AlVO4 [C2/m], at 600 K | DFT (r2SCAN) | lattice thermal conductivity within one 100 nm grain (a) 4.8 W/(m K) | lattice thermal conductivity within one 100 nm grain (b) 7.4 W/(m K) | lattice thermal conductivity within one 100 nm grain (c) 3.8 W/(m K)
Cu(O2)F [C2221], at 300 K | r2SCAN+rVV10 | lattice thermal conductivity within one 100 nm grain (a) 12 W/(m K) | lattice thermal conductivity within one 100 nm grain (b) 2.1 W/(m K) | lattice thermal conductivity within one 100 nm grain (c) 6.3 W/(m K)
tetragonal BaScSe₂F [P4/mmm], at 600 K | DFT (r2SCAN) | lattice thermal conductivity within one 100 nm grain (a) 1.6 W/(m K) | lattice thermal conductivity within one 100 nm grain (b) 1.6 W/(m K) | lattice thermal conductivity within one 100 nm grain (c) 3.1 W/(m K)
TbCrTeO6 [P-31c], at 300 K | r2SCAN+U | lattice thermal conductivity within one 100 nm grain (a) 7.5 W/(m K) | lattice thermal conductivity within one 100 nm grain (b) 7.5 W/(m K) | lattice thermal conductivity within one 100 nm grain (c) 6.0 W/(m K)
CdZnSe2 [Pmn21], at 300 K | r2SCAN+rVV10 | lattice thermal conductivity within one 100 nm grain (a) 3.2 W/(m K) | lattice thermal conductivity within one 100 nm grain (b) 2.4 W/(m K) | lattice thermal conductivity within one 100 nm grain (c) 2.5 W/(m K)
orthorhombic Sr₃Ga₂N₄ (strontium gallium nitride) [Pnna], at 300 K | DFT (r2SCAN) | lattice thermal conductivity within one 100 nm grain (a) 1.9 W/(m K) | lattice thermal conductivity within one 100 nm grain (b) 2.6 W/(m K) | lattice thermal conductivity within one 100 nm grain (c) 1.6 W/(m K)
orthorhombic Ba₄PdTi₂O₁₀ (barium palladium titanium oxide) [Cmce], at 600 K | DFT (r2SCAN) | lattice thermal conductivity within one 100 nm grain (a) 1.4 W/(m K) | lattice thermal conductivity within one 100 nm grain (b) 0.88 W/(m K) | lattice thermal conductivity within one 100 nm grain (c) 1.3 W/(m K)